DFT results

At the r2SCAN+rVV10 level, amorphous Sn₀.₅₂Ge₀.₃In₀.₁₈O₁.₉₁ (remark: a learned potential made the glass) shows a vibrational entropy at 300 K of 2.35 k_B per atom and a zero-point energy of 71.0 meV/atom.
At the r2SCAN meta-GGA level, Ta4AlGe (I422) shows an energy above hull of 43 meV/atom, a cohesive energy of 6.86 eV/atom, a states at Fermi level of 0.53 per eV per atom, an unenhanced Sommerfeld coefficient of 7.44 mJ/(mol K²), a density of 13.53 g/cm³ and a formation energy with spin-orbit coupling of -0.330 eV/atom.
According to r2SCAN+rVV10, amorphous Si63Mg24B13 oxide (remark: a learned potential made the glass) has a vibrational entropy at 300 K of 1.74 k_B per atom and a zero-point energy of 102 meV/atom.
According to r2SCAN meta-GGA, rhombohedral BaAg₂Au₉ (R3̄m, rhombohedral) has an energy above hull of 46 meV/atom, a cohesive energy of 3.44 eV/atom, a states at Fermi level of 0.27 per eV per atom, an unenhanced Sommerfeld coefficient of 7.7 mJ/(mol K²), a density of 14.34 g/cm³ and a formation energy with spin-orbit coupling of -0.232 eV/atom.
According to r2SCAN, quasi-harmonic to first order, at constant pressure, with the electrons' part, if any, Ba2In2O4(O2) (Amm2) has a heat capacity at constant pressure at 300 K by r2SCAN of 218 J/(mol K).
At the harmonic phonons (r2SCAN+U, with PBEsol+U's Born charges) level, monoclinic Ni₁₇O₄(AsO₆)₂(AsO₄)₄ (P2/m, monoclinic) shows a vibrational entropy at 298 K by r2SCAN+U of 946 J/(mol K), a harmonic heat capacity at 298 K by r2SCAN+U of 1023 J/(mol K), a lowest phonon among the waves that double the cell (negative if imaginary) by r2SCAN+U of 60 cm⁻¹, a ratio of the lowest phonon gap's upper edge to its lower (1 if there is no gap) by r2SCAN+U of 1.08, a highest phonon at Γ without the LO shift by r2SCAN+U of 858 cm⁻¹ and a most imaginary phonon (negative, or 0 if there is none) by r2SCAN+U of 0 cm⁻¹.
According to PBEsol+DMFT, orthorhombic PdAgCuO₄ (Imma, orthorhombic) ((001) in-plane biaxial strain of -0.5%) has an electronic heat capacity coefficient γ of 17.780 mJ/(mol K²).
According to r2SCAN meta-GGA, orthorhombic Sc₆Ag₅Zn (Cmmm, orthorhombic) has an energy above hull of 2 meV/atom, a cohesive energy of 3.62 eV/atom, a states at Fermi level of 0.67 per eV per atom, an unenhanced Sommerfeld coefficient of 19.0 mJ/(mol K²) and a density of 6.14 g/cm³.
At the r2SCAN meta-GGA level, hexagonal YZnSn (P6₃/mmc, hexagonal) shows a vibrational entropy (50 K) of 13.5 J/(mol K), a vibrational entropy (100 K) of 42.9 J/(mol K), a vibrational entropy (200 K) of 86.7 J/(mol K), a vibrational entropy (298 K) of 114.9 J/(mol K), a vibrational entropy (600 K) of 166.2 J/(mol K) and a vibrational entropy (1000 K) of 204.3 J/(mol K).
At the PET-OMAD-S (machine-learned potential) level, Al3In3P4As2 (P3m1) shows a lowest optical phonon at the zone centre (negative if imaginary) of 33.82 cm⁻¹, a mean linear thermal expansion coefficient at 300 K of 1.393 10⁻⁶/K, a mean Grüneisen parameter at 300 K of 0.183, a heat capacity at constant pressure at 300 K of 266.8 J/(mol K) and an entropy at 298.15 K of 372.0 J/(mol K).
According to PBEsol+DMFT, orthorhombic VWMoSi₆ (Fmm2, orthorhombic) has an electronic heat capacity coefficient γ of 8.109 mJ/(mol K²).
At the PBEsol+DMFT level, TaZnRhAl (F-43m) shows an electronic heat capacity coefficient γ of 5.972 mJ/(mol K²).
At the r2SCAN meta-GGA level, ScHfZr2O (P4/mmm) shows an energy above hull of 99 meV/atom, a cohesive energy of 6.13 eV/atom, a states at Fermi level of 0.96 per eV per atom, an unenhanced Sommerfeld coefficient of 11.35 mJ/(mol K²), a density of 7.61 g/cm³ and a formation energy with spin-orbit coupling of -1.207 eV/atom.
At the PBEsol+DMFT level, rhombohedral Ti₂InN (R3m, rhombohedral) shows an electronic heat capacity coefficient γ of 6.516 mJ/(mol K²).
According to r2SCAN+rVV10, orthorhombic Sr₂GaTeSe₅ (Cmc2₁, orthorhombic) has an energy above hull of 92 meV/atom, a cohesive energy of 3.75 eV/atom, a states at Fermi level of 0.07 per eV per atom, an unenhanced Sommerfeld coefficient of 1.62 mJ/(mol K²), a density of 5.20 g/cm³ and a formation energy with spin-orbit coupling of -1.197 eV/atom.
At the r2SCAN meta-GGA level, monoclinic Ba₅RhAg₂ (C2/c, monoclinic) shows an energy above hull of 46 meV/atom, a cohesive energy of 2.87 eV/atom, a states at Fermi level of 0.74 per eV per atom, an unenhanced Sommerfeld coefficient of 13.92 mJ/(mol K²) and a density of 5.06 g/cm³.